Computed values

At the r2SCAN+rVV10 level, BaCl5Gd (C2/c, No. 15) shows a bulk modulus B0 of 45 GPa.
According to r2SCAN+U, FeCrTeO6 (P42nm) has a bulk modulus B0 of 212 GPa.
At the DFT (r2SCAN) level, F3Na2O4SSb (Cmce, No. 64) shows a bulk modulus B0 of 36 GPa.
When Ni3P (I-4) is measured, the bulk modulus is 195 GPa (schreibersite, 298 K, isothermal, 3rd-order Birch-Murnaghan fit, powder and single-crystal data combined, synchrotron XRD compression). According to RPA, Ni3P (I-4, No. 82) (r²SCAN-relaxed geometry) has a bulk modulus B0 of 202 GPa.
At the r2SCAN+rVV10 level, NaSrCu2Sb2 (P-3m1) shows a bulk modulus B0 of 43 GPa.
According to DFT (r2SCAN), AgC2MgO6 (P-1, No. 2) has a bulk modulus B0 of 94 GPa.
At the DFT (PBEsol) level, ordered Mg0.4Cd0.4Zn0.2S (Cm, No. 8) shows a bulk modulus B0 of 62 GPa.
At the DFT (r2SCAN) level, Mg6Zn5In2Sb2O18F2 (I-4) shows a bulk modulus B0 of 143 GPa.
According to DFT (r2SCAN), Rh5TaZn4 (P4/mmm, No. 123) has a bulk modulus B0 of 194 GPa.
According to DFT (r2SCAN), GaLaSc (P4/nmm, No. 129) has a bulk modulus B0 of 54 GPa.
At the PET-OMat-S (machine-learned potential) level, MgPb2S3 (P-3m1, No. 164) shows a bulk modulus B0 of 57 GPa.
At the DFT (r2SCAN) level, AlCuPdZr (P63mc, No. 186) shows a bulk modulus B0 of 145 GPa.
At the DFT (PBEsol) level, CoFeGe2Sc4Si2 (Cm, No. 8) shows a bulk modulus B0 of 124 GPa.
According to r2SCAN+U, Ag2CuF6Ni (P21/c, No. 14) has a bulk modulus B0 of 84 GPa.
According to MACE-MPA-0 (machine-learned potential), Cl4Cs2I2Sn (I4/mmm, No. 139) has a bulk modulus B0 of 8 GPa.
According to DFT (r2SCAN), CaPdSn3 (I4mm, No. 107) (nonmagnetic calculation) has a bulk modulus B0 of 66 GPa.